Simulation summary

r2SCAN with HSE06 band edges run on zincite (ZnO), In_Zn center (remark: further charges may be stable) finished: donor ionization energy (1+/0) = 0.03 eV; vs experiment: ZnO (P63mc): defect level below the conduction band = 63.2 meV (for In, donor, In on Zn site, photoluminescence)
r2SCAN+rVV10 with HSE06 band edges run on layered monoclinic GeS2, Sm on Ge's site, site 4e at 0.17 0.69 0.78 (remark: 4f levels left out) finished: (3+/1+) level's depth below the conduction band minimum = 2.73 eV, acceptor ionization energy (0/1-) = 1.22 eV, (0/1-) level's depth below the conduction band minimum = 2.25 eV
DFT-HSE06 run on cassiterite (SnO2), Li_i center finished: donor ionization energy (1+/0) = 0.03 eV
r2SCAN with HSE06 band edges run on Hf2N2S in P-3m1, C on N's site (remark: further charges may be stable) finished: (2+/0) level's depth below the conduction band minimum = 1.51 eV, acceptor ionization energy (0/1-) = 0.41 eV, (0/1-) level's depth below the conduction band minimum = 1.35 eV
r2SCAN with HSE06 band edges run on CaP2O6 in #9, N_O center, site 4a at 0.11 0.1 0.54 finished: donor ionization energy (1+/0) = 7.18 eV, acceptor ionization energy (0/1-) = 2.66 eV, (0/1-) level's depth below the conduction band minimum = 5.03 eV
r2SCAN with HSE06 band edges run on Hf3N4 in #12, N_i center (remark: further charges may be stable) finished: (3+/2+) level's depth below the conduction band minimum = 1.51 eV, (2+/1+) level relative to the valence band maximum = 0.87 eV, (2+/1+) level's depth below the conduction band minimum = 1.01 eV, (1+/0) level relative to the valence band maximum = 0.92 eV, donor ionization energy (1+/0) = 0.96 eV
r2SCAN with HSE06 band edges run on BaAlNbO5 in #15, Ti_Nb center (remark: further charges may be stable) finished: (2+/1+) level's depth below the conduction band minimum = 3.50 eV
r2SCAN with HSE06 band edges run on Tb2Ti2O5S2 in I4/mmm, Zr on Tb's site (remark: 4f levels left out) finished: donor ionization energy (1+/0) = 0.01 eV